First-principles data

DFT (r2SCAN) run on Mo3Ru2N [P4132] finished: intraband plasma frequency = 2.25 eV, root-mean-square Fermi velocity = 1.68 ×10⁵ m/s, electrical resistivity times electron MFP = 17.3 ×10⁻¹⁶ Ω m²
DFT (r2SCAN) run on Sc3Ru2Cu [P4/mmm, No. 123] finished: intraband plasma frequency = 4.78 eV, root-mean-square Fermi velocity = 5.31 ×10⁵ m/s, electrical resistivity times electron MFP = 12.5 ×10⁻¹⁶ Ω m², lowest plasma frequency ω_p = 4.52 eV, Drude plasma energy (maximum over directions) = 5.26 eV, resistivity × MFP along the best axis = 12.3 ×10⁻¹⁶ Ω m²
DFT (r2SCAN) run on NbPd5Al [P4/mmm] finished: intraband plasma frequency = 3.07 eV, root-mean-square Fermi velocity = 4.74 ×10⁵ m/s, electrical resistivity times electron MFP = 30.0 ×10⁻¹⁶ Ω m², lowest plasma frequency ω_p = 1.58 eV, Drude plasma energy (maximum over directions) = 3.59 eV, resistivity × MFP along the best axis = 21.7 ×10⁻¹⁶ Ω m²
DFT (r2SCAN) run on SrMgCu [P-62m, No. 189] finished: intraband plasma frequency = 3.88 eV, root-mean-square Fermi velocity = 4.64 ×10⁵ m/s, electrical resistivity times electron MFP = 17.0 ×10⁻¹⁶ Ω m², lowest plasma frequency ω_p = 3.54 eV, Drude plasma energy (maximum over directions) = 4.47 eV, resistivity × MFP along the best axis = 14.1 ×10⁻¹⁶ Ω m²
DFT (r2SCAN) run on CaCu [P21/m] finished: intraband plasma frequency = 3.71 eV, root-mean-square Fermi velocity = 5.09 ×10⁵ m/s, electrical resistivity times electron MFP = 19.4 ×10⁻¹⁶ Ω m², lowest plasma frequency ω_p = 2.97 eV, Drude plasma energy (maximum over directions) = 4.81 eV, resistivity × MFP along the best axis = 12.7 ×10⁻¹⁶ Ω m²
DFT (r2SCAN) run on Co2NiSi [I-4m2, No. 119] finished: intraband plasma frequency = 5.48 eV, root-mean-square Fermi velocity = 4.01 ×10⁵ m/s, electrical resistivity times electron MFP = 8.46 ×10⁻¹⁶ Ω m², lowest plasma frequency ω_p = 5.18 eV, Drude plasma energy (maximum over directions) = 6.02 eV, resistivity × MFP along the best axis = 7.99 ×10⁻¹⁶ Ω m²
DFT (r2SCAN) run on Zr3Ni6Si2 [Im-3m, No. 229] finished: intraband plasma frequency = 2.28 eV, root-mean-square Fermi velocity = 1.84 ×10⁵ m/s, electrical resistivity times electron MFP = 19.6 ×10⁻¹⁶ Ω m², current spin polarization = -9 %
DFT (r2SCAN) run on Ba3Au4Ge2 [C2/m, No. 12] finished: intraband plasma frequency = 2.47 eV, root-mean-square Fermi velocity = 3.40 ×10⁵ m/s, electrical resistivity times electron MFP = 34.2 ×10⁻¹⁶ Ω m², lowest plasma frequency ω_p = 0.86 eV, Drude plasma energy (maximum over directions) = 3.64 eV, resistivity × MFP along the best axis = 16.3 ×10⁻¹⁶ Ω m²
DFT (r2SCAN) run on HfFe6Ge6-type LuV6Sn6 finished: intraband plasma frequency = 1.92 eV, root-mean-square Fermi velocity = 3.13 ×10⁵ m/s, electrical resistivity times electron MFP = 44.7 ×10⁻¹⁶ Ω m², lowest plasma frequency ω_p = 1.80 eV, Drude plasma energy (maximum over directions) = 1.98 eV, resistivity × MFP along the best axis = 43.5 ×10⁻¹⁶ Ω m²
DFT (r2SCAN) run on YRuGe2 [Immm, No. 71] finished: intraband plasma frequency = 3.32 eV, root-mean-square Fermi velocity = 3.60 ×10⁵ m/s, electrical resistivity times electron MFP = 18.4 ×10⁻¹⁶ Ω m², lowest plasma frequency ω_p = 2.11 eV, Drude plasma energy (maximum over directions) = 4.42 eV, resistivity × MFP along the best axis = 11.7 ×10⁻¹⁶ Ω m²
DFT (r2SCAN) run on CeNiZn2 [Cmcm, No. 63] finished: intraband plasma frequency = 1.58 eV, root-mean-square Fermi velocity = 1.35 ×10⁵ m/s, electrical resistivity times electron MFP = 33.0 ×10⁻¹⁶ Ω m², lowest plasma frequency ω_p = 1.43 eV, Drude plasma energy (maximum over directions) = 1.71 eV, resistivity × MFP along the best axis = 28.9 ×10⁻¹⁶ Ω m²
r²SCAN+rVV10 run on C24H12Cl4FeO10S8 [C2/m, No. 12] finished: intraband plasma frequency = 0.85 eV, root-mean-square Fermi velocity = 1.64 ×10⁵ m/s, electrical resistivity times electron MFP = 147 ×10⁻¹⁶ Ω m², lowest plasma frequency ω_p = 0.03 eV, Drude plasma energy (maximum over directions) = 1.40 eV, resistivity × MFP along the best axis = 66.1 ×10⁻¹⁶ Ω m²